Computed values

r2SCAN meta-GGA run on delta-ZrH2 (space group Fm-3m) finished: unit cell volume = 110.5 Å³, number of formula units Z = 4
r2SCAN meta-GGA run on Fr2NaCdF6 (space group Fm-3m) finished: unit cell volume = 738.8 Å³, number of atoms in the cell = 40, volume per atom = 18.47 Å³
r²SCAN+rVV10 run on KGa3I8 (space group C2/m) finished: unit cell volume (Z = 2) = 1038 Å³, volume per atom = 43.24 Å³
r2SCAN meta-GGA run on In5AlAs2P4 (space group Pmm2) finished: unit cell volume = 307.4 Å³, number of formula units Z = 1
DFT (PBEsol) run on Mn4AlZn3 (space group I4/mmm) finished: unit cell volume (Z = 2) = 203.2 Å³
CHGNet 0.3.0 (machine-learned potential) run on Zn2SeTe (space group P-4m2) finished: unit cell volume = 106.5 Å³, number of atoms in the cell = 4, volume per atom = 26.63 Å³
DFT (PBE) run on Hf2Ta3C5 (space group C2/m) finished: unit cell volume = 234.5 Å³, number of formula units Z = 2
HSE06 hybrid DFT run on KRbI2O6 (space group Pm) finished: unit cell volume = 187.3 Å³, number of formula units Z = 1
r2SCAN meta-GGA run on Rh3Zn2Ga (space group Cmmm) finished: unit cell volume = 319.9 Å³, number of atoms in the cell = 24, volume per atom = 13.33 Å³
r²SCAN+rVV10 run on Cs2TeCl (space group Cmcm) finished: unit cell volume (Z = 4) = 770.9 Å³
PET-MAD-S 1.6 (machine-learned potential) run on TiP2S6 (space group Fdd2) finished: unit cell volume (Z = 8) = 1880 Å³
r2SCAN meta-GGA run on Nb2Pt (space group I4/mcm) finished: unit cell volume = 212.6 Å³, number of atoms in the cell = 12
r²SCAN+D3(BJ)-ATM run on Cu3Al2InSe6 (space group C2) finished: unit cell volume (24 atoms) = 532.5 Å³, volume per atom = 22.19 Å³
r2SCAN meta-GGA run on FeTaO4 (iron(III) tantalate) (space group P21/c) (remark: not the ground state) finished: unit cell volume (12 atoms) = 134.5 Å³, volume per atom = 11.21 Å³
DFT (PBEsol) run on AgLiHgSiS4 (space group I-4) finished: unit cell volume (Z = 2) = 334.6 Å³
r2SCAN meta-GGA run on pseudocubic Si3P4 (space group P-43m) finished: unit cell volume (Z = 1) = 130.8 Å³
r2SCAN meta-GGA run on TlBa2Sr2V3O12 (space group P21/m) finished: unit cell volume = 700.0 Å³, number of atoms in the cell = 40
DFT (PBEsol) run on ordered Mg0.25Cd0.75S0.25Te0.75 (space group R3m) finished: unit cell volume (hexagonal axes, 24 atoms) = 757.4 Å³
MACE-MPA-0 (machine-learned potential) run on ullmannite-type NiSbSe finished: unit cell volume = 226.8 Å³, number of atoms in the cell = 12, volume per atom = 18.90 Å³
PET-OMAD-S (machine-learned potential) run on Ga3BP4 (space group Pmm2) finished: unit cell volume (8 atoms) = 140.8 Å³
PET-MAD-S 1.6 (machine-learned potential) run on Ba2Zn2AsSbF2 (space group P4mm) finished: unit cell volume = 182.2 Å³, number of formula units Z = 1
DFT-LDA run on PNO2F6 (space group C2/m) finished: unit cell volume (Z = 2) = 211.7 Å³, volume per atom = 10.58 Å³
r2SCAN meta-GGA run on TaNiGe (space group P-6m2) finished: unit cell volume (Z = 1) = 42.25 Å³, volume per atom = 14.08 Å³
PET-OMat-S (machine-learned potential) run on CuAu-ordered Ga2AsSb (space group P-4m2) finished: unit cell volume = 107.5 Å³, number of formula units Z = 1
DFT (PBEsol) run on rock-salt cadmium sulphide finished: unit cell volume = 157.4 Å³, number of atoms in the cell = 8, volume per atom = 19.67 Å³
r2SCAN meta-GGA run on Pt3SbP (space group P4mm) finished: unit cell volume (Z = 1) = 91.65 Å³, volume per atom = 18.33 Å³
DFT (PBE) run on Ni4AgCuSb2 (space group Pm) finished: unit cell volume = 117.4 Å³, number of formula units Z = 1
DFT (PBE) run on GeSb (germanium antimonide) (space group F-43m) finished: unit cell volume (Z = 4) = 267.7 Å³
PET-OMAD-S (machine-learned potential) run on W (tungsten) (space group Im-3m) finished: unit cell volume (2 atoms) = 31.41 Å³
OFR2 run on YW2B6 (space group P6/mmm) finished: unit cell volume (9 atoms) = 86.04 Å³
r²SCAN-L run on La2AlGaO6 (space group R-3) finished: unit cell volume (hexagonal axes) = 341.1 Å³, number of formula units Z = 3
r²SCAN+rVV10 run on NaO2 (space group Immm) finished: unit cell volume = 74.82 Å³, number of formula units Z = 2, volume per atom = 12.47 Å³